First-principles data

* AgAlCl3Br [P1]: LDA cell volume V 153.7 Å³, number of formula units Z 1
* LaRh3B2 [P6/mmm]: r²SCAN volume of the conventional unit cell 81.84 Å³, number of atoms in the cell 6
* LiMg6GaO8 [Fm-3m]: HSE cell volume 586.2 Å³, number of formula units Z 4
* Li2GeSe3 [Imm2]: r²SCAN+rVV10 unit cell volume (12 atoms) 277.9 Å³
* Sr2Mg3Cd [R-3m]: r²SCAN volume of the unit cell (hexagonal axes) 542.5 Å³, number of formula units Z 3
* Fe6BeAs [Fm-3m]: r²SCAN volume of the conventional unit cell 373.8 Å³, number of formula units Z 4, volume per atom 11.68 Å³
* HfNb3O8 [C2/m]: SevenNet-l3i5 (machine-learned potential) cell volume (Z = 2) 298.9 Å³
* K2LiAl3F12 [R-3m]: r²SCAN unit cell volume (hexagonal axes) 702.0 Å³, number of formula units Z 3
* Ir3O8 [Cmmm]: GGA-PBE volume of the conventional unit cell 254.0 Å³, number of formula units Z 2
* B2 AuY [Pm-3m]: AM05 unit-cell volume (2 atoms) 44.82 Å³
* Ti4GaSn [P-6m2]: r²SCAN volume of the conventional unit cell (6 atoms) 103.1 Å³, volume per atom 17.18 Å³
* HfNbWC3 [P3m1]: r²SCAN cell volume V 67.68 Å³, number of atoms in the cell 6, volume per atom 11.28 Å³
* UOsB4 [Cmmm]: GGA-PBEsol unit cell volume (Z = 4) 238.5 Å³
* PtAu2Zn3 [P4/mmm]: HSE unit cell volume (6 atoms) 92.34 Å³
* Cd3F2Br4 [I4/mmm]: SevenNet-0 (machine-learned potential) volume of the conventional unit cell 565.4 Å³, number of atoms in the cell 18
* Fe2CoNi [I-4m2]: PET-OMat-S (machine-learned potential) unit cell volume (8 atoms) 90.33 Å³, volume per atom 11.29 Å³
* BaCaPb4 [Pnma]: GGA-PBEsol volume of the conventional unit cell 777.1 Å³, number of formula units Z 4
* ordered Sn0.5Ge0.5Se [R-3m]: MACE-MPA-0 (machine-learned potential) volume of the conventional unit cell (hexagonal axes, 12 atoms) 300.3 Å³, volume per atom 25.03 Å³
* hematophanite (Pb4Fe3O8Cl): MACE-MPA-0 (machine-learned potential) volume of the unit cell 250.4 Å³, number of formula units Z 1, volume per atom 15.65 Å³
* Ag5CoSn2 [R3m]: HSE (remark: doubtful) unit cell volume (hexagonal axes) 445.9 Å³, number of formula units Z 3
* Gd3BiO4I4 [Amm2]: r²SCAN+rVV10 unit cell volume 580.1 Å³, number of atoms in the cell 24
* ZrPtS2Se2 [P3m1]: PBE+D3(BJ) conventional cell volume 131.2 Å³, number of formula units Z 1
* Ta8Pt [I4/mmm]: r²SCAN cell volume V 318.0 Å³, number of atoms in the cell 18
* Nb3VS6 [P6322]: r²SCAN+rVV10 volume of the conventional unit cell 351.2 Å³, number of atoms in the cell 20
* SrCa5V4O14 [Amm2]: GGA-PBEsol conventional cell volume (48 atoms) 545.1 Å³, volume per atom 11.36 Å³
* TiBeB [Cmcm]: GGA-PBE conventional cell volume 124.6 Å³, number of formula units Z 4, volume per atom 10.38 Å³
* KLaS2 [R-3m]: GGA-PBEsol cell volume (hexagonal axes, 12 atoms) 338.1 Å³
* La3FeO [Pm-3m]: SevenNet-l3i5 (machine-learned potential) unit-cell volume 125.5 Å³, number of atoms in the cell 5
* Cs2CuAlCl6 [P-1]: HSE unit cell volume 708.8 Å³, number of formula units Z 2, volume per atom 35.44 Å³
* Cs2NaAuO [P4/mmm]: vdW-DF3-opt2 cell volume V (Z = 1) 156.6 Å³, volume per atom 31.31 Å³
* In6GaN2As5 [R3m]: PET-OMAD-S (machine-learned potential) volume of the conventional unit cell (hexagonal axes, Z = 3) 999.2 Å³, volume per atom 23.79 Å³
* DyZnGa [P63mc]: r²SCAN conventional cell volume (6 atoms) 118.4 Å³, volume per atom 19.73 Å³